Within r²SCAN, tetragonal Ca2TiNi3As4 (space group P-4m2) is found to have a size of the Ti NMR quadrupolar coupling CQ of 5.34 MHz and a highest pure quadrupole resonance frequency of titanium of 1.14 MHz. Within r²SCAN, Ni2CuZn (space group I4/mmm) is found to have a size of the Cu NMR quadrupolar coupling CQ of 7.13 MHz, a highest pure quadrupole resonance frequency of copper of 3.57 MHz, an electric field gradient Vzz at Zn of -1.06 ×10²¹ V/m², a quadrupole asymmetry parameter for zinc of 0.00, a size of the Zn NMR quadrupolar coupling CQ of 3.13 MHz and a highest pure quadrupole resonance frequency of zinc of 0.940 MHz. hexagonal V4ZnGeN2 (space group P-6m2) was studied in r²SCAN, where its size of the Ge NMR quadrupolar coupling CQ equals 88.1 MHz, its highest pure quadrupole resonance frequency of germanium equals 14.7 MHz and its electric field gradient Vzz at N equals 0.03 ×10²¹ V/m². trigonal Ba2PdCrO6 (space group P-3m1) was studied in r²SCAN, where its size of the Cr NMR quadrupolar coupling CQ equals 32.6 MHz, its highest pure quadrupole resonance frequency of chromium equals 16.3 MHz, its electric field gradient Vzz at O equals 12.0 ×10²¹ V/m², its quadrupole asymmetry parameter for oxygen equals 0.68, its size of the O NMR quadrupolar coupling CQ equals 7.41 MHz and its highest pure quadrupole resonance frequency of oxygen equals 2.07 MHz. Within r²SCAN, orthorhombic Sr2Ca5Sn3N2 (space group Cmmm) is found to have a size of the N NMR quadrupolar coupling CQ of 0.636 MHz and a highest pure quadrupole resonance frequency of nitrogen of 0.580 MHz. Within r²SCAN, monoclinic Y6BiAs2P3 (space group C2/m) is found to have a size of the As NMR quadrupolar coupling CQ of 5.41 MHz and a highest pure quadrupole resonance frequency of arsenic of 2.71 MHz. rhombohedral RbBa3BiO6 (space group R-3c) was studied in r²SCAN, where its size of the Ba NMR quadrupolar coupling CQ equals 95.9 MHz, its highest pure quadrupole resonance frequency of barium equals 48.2 MHz, its electric field gradient Vzz at Bi equals 2.43 ×10²¹ V/m², its quadrupole asymmetry parameter for bismuth equals 0.00, its size of the Bi NMR quadrupolar coupling CQ equals 24.8 MHz and its highest pure quadrupole resonance frequency of bismuth equals 4.14 MHz. orthorhombic ScNiSn3 (space group Cmmm) was studied in r²SCAN, where its size of the Ni NMR quadrupolar coupling CQ equals 8.03 MHz and its highest pure quadrupole resonance frequency of nickel equals 4.30 MHz.